Simulation summary

compound; space group; system; theory; remark; result
Ag on β-Ga2O3(100); -; -; DFT (r2SCAN); -; interfacial energy γ 1.29 J/m^2
orthorhombic barium scandium gallium sulfide (Ba2ScGaS5); Cmc21; -; r2SCAN and r2SCAN+rVV10; signs depend on the cell's orientation; "r42^el -0.72 pm/V; r23^el -0.71 pm/V; r13^el 0.97 pm/V; r33^el -0.54 pm/V; r51^el 1.07 pm/V"
monoclinic manganese titanium oxide (MnTi2O5); C2/c; -; r2SCAN+U; -; "Néel point 28 K; T_MFA 49 K; paramagnetic Curie–Weiss temperature -45 K; width of the magnon spectrum 5.2 meV; maximum spin wave speed c_max 2.6 km s⁻¹; lowest magnon velocity 1.1 km s⁻¹"
monoclinic magnesium mercury selenide (MgHg2Se3); Cc; -; TM; -; E_form -0.49 eV per atom
spinel magnesium gallate; Fd-3m; (110) slab, terminated by half a plane of Ga, with O beneath; DFT (r2SCAN); -; outward displacement of the outermost Ga atoms relative to the slab centre -0.32 Å
BiICl4; C2/c; (010) surface; r2SCAN+D4; -; specific surface energy 0.05 J/m^2
RbLiI2O6; Pm; -; HSE12s; without LO-TO splitting; highest-frequency Γ mode without LO–TO splitting 882 cm⁻¹
rhombohedral Nb3Mo2Cu2 intermetallic; R3m; at 1.5 GPa; DFT (r2SCAN); -; relative change in volume ΔV/V_0 -0.856 %
MgZn2MoN4; I-42m; -; DFT (r2SCAN); -; "k²_max (thickness-shear mode) 1.5 %; highest e_31,f under substrate clamping 0.57 C/m²; energy-harvesting figure of merit FOM_max 2.4 GPa"
La2Cu3Si; P63/mmc; (10-10) surface, 4.8 Å film; hybrid DFT (HSE06); -; E_vac − E_F 2.39 eV
CuAlHfS4; Imma; -; DFT (r2SCAN); -; cohesive energy with SOC 4.89 eV per atom
TaAu8; I4/mmm; -; DFT (r2SCAN); -; "interband contribution to ε_2 at 3 eV 9.3; interband contribution to ε_2 at 5 eV 6.8"